Computed values

Calculations on Pt₄NiCu₅ (1 0 0) (C2/m) (d_slab = 13.0 Å) with PBEsol+DMFT yield an electronic specific heat coefficient of 34.23 mJ/(mol K²). Calculations on ThZn₄ (I4/mmm) with r²SCAN yield a hull distance of 0.0 meV atom⁻¹, an energy of cohesion of 2.70 eV/atom, an electronic DOS g(EF) of 0.43 per eV per atom, an unenhanced Sommerfeld coefficient γ of 5.00 mJ/(mol K²), a calculated density of 8.87 g/cm^3 and an E_form (SOC) of -0.339 eV/atom. With r2SCAN+rVV10, quasi-harmonic to first order, at constant pressure, with the electrons' part, if any, we obtain for Ag₂Sc₃AsTe₄ (R3̄m) a r2SCAN-calculated heat capacity Cp at room temperature of 249 J/(mol K). With PBEsol+DMFT, we obtain for VMoSe3Te (Imm2) an electronic specific heat coefficient of 18.684 mJ/(mol K²). Calculations on SrPtGe₃ (I4mm) with r²SCAN yield an isochoric molar heat capacity at 50 K of 48.0 J/(mol K), an isochoric molar heat capacity at 100 K of 91.5 J/(mol K), an isochoric molar heat capacity at 200 K of 114.5 J/(mol K), an isochoric molar heat capacity at 298 K of 120.0 J/(mol K), an isochoric molar heat capacity at 600 K of 123.5 J/(mol K) and an isochoric molar heat capacity at 1000 K of 124.5 J/(mol K). With r²SCAN, we obtain for skutterudite SrRu₄Sb₁₂ an isobaric heat capacity at room temperature of 420 J/(mol K), a heat capacity per unit mass at room temperature of 0.215 J/g·K and an electronic part of the specific heat of 7 J/(mol K). Calculations on Ag₂PbCl₆ (C2/c) with r2SCAN+rVV10 yield a hull distance of 39 meV atom⁻¹, an energy of cohesion of 2.76 eV/atom, an electronic DOS g(EF) of 0.14 per eV per atom, an unenhanced Sommerfeld coefficient γ of 2.97 mJ/(mol K²), a calculated density of 4.61 g/cm^3 and an E_form (SOC) of -0.800 eV/atom. With r2SCAN+rVV10, we obtain for CsPuCl₁₄ (C2) a hull distance of 114 meV atom⁻¹, an energy of cohesion of 2.43 eV/atom, an electronic DOS g(EF) of 0.21 per eV per atom, an unenhanced Sommerfeld coefficient γ of 7.8 mJ/(mol K²), a calculated density of 3.00 g/cm^3 and an E_form (SOC) of -1.019 eV/atom.